DFT results

With r²SCAN, we obtain for scandium tin telluride (Sc10Sn3Te3) (#189) a computed energy gap of 0.00 eV. Calculations on beryllium cadmium zinc phosphide (BeCdZn2P4) (#7) with HSE06 with spin-orbit coupling yield a computed energy gap of 1.22 eV. Calculations on FPdS2 (#20) with HISS yield a computed energy gap of 0.00 eV. With r²SCAN, we obtain for Hf2ZrFeIr2Al3 (Cm) a computed energy gap of 0.00 eV.